DFT results

| crystal | space group | functional | remark | result |
|---|---|---|---|---|
| orthorhombic PtAg8Au2 | No. 71 | r²SCAN | - | average interband ε₂ between 800 and 2500 nm 34 |
| monoclinic Y2Ga3Ge2 | No. 12 | r²SCAN | - | elastic shear modulus 50.3 GPa; E 124 GPa; Poisson's ratio ν 0.23; calculated density 6.31 g/cm^3; inverse volume compressibility 76.8 GPa; universal anisotropy factor AU 0.31 |
| monoclinic C6H3Cl2OTl | No. 14 | r²SCAN+rVV10 | - | single-crystal elastic constant C44 7.4 GPa; single-crystal elastic constant C55 6.6 GPa; single-crystal elastic constant C66 4.4 GPa; single-crystal elastic constant C15 0.3 GPa; single-crystal elastic constant C25 -0.4 GPa; single-crystal elastic constant C35 1.4 GPa |
| cubic TbTe(100) deposited on monoclinic LiTa3O8(010) | - | r²SCAN+rVV10 | this method failed a lab check: work of separation | separation work 1.31 J/m2 |